{"formula": "Sr2NF (strontium nitride fluoride)", "sg": "Fd-3m, No. 227", "case": "F self-interstitial", "xc": "r²SCAN with HSE06 band edges", "remark": "further charges may be stable", "luminescence band width at 300 K for capture of an electron by the defect with charge 0 [eV]": 0.45}